Computed values

CaAs2O6 (space group P-31m), F on O's site, in the growth that favours it most; r2SCAN with HSE06 band edges (remark: further charges may be stable); charge-state +1 formation energy (E_F at the VB maximum): -2.27 eV; charge-state 0 formation energy (E_F at the VB maximum): 2.21 eV; charge-state -1 formation energy (E_F at the VB maximum): 6.69 eV
Sc4In2O9 (space group P-3c1, no. 165), Zr_Sc, defect at 4d (1/3, 2/3, 0.02), optimal synthesis conditions for its formation; r2SCAN with HSE06 band edges; charge-state +1 formation energy (E_F at the VB maximum): -3.17 eV; charge-state -1 formation energy (E_F at the VB maximum): 6.77 eV
double perovskite calcium orthotellurate, Ca_i, Δμ at the growth limit of lowest defect ΔH_f; r2SCAN with HSE06 band edges (remark: further charges may be stable); charge-state +1 formation energy (E_F at the VB maximum): 2.90 eV; charge-state 0 formation energy (E_F at the VB maximum): 6.34 eV
Tl3BSe3 (space group P2_1/m, no. 11), Pb_Tl, Wyckoff position 4f (0.27, 0.56, 0.67), growth conditions most favorable for the defect; r2SCAN+rVV10 with HSE06 band edges; charge-state +1 formation energy (E_F at the VB maximum): 0.13 eV; charge-state 0 formation energy (E_F at the VB maximum): 1.36 eV